Calculated properties

1. CsTlSeO4 in I-4: HSE computed Eg 5.3 eV
2. KTiI3 in P1: HSE computed Eg 2.2 eV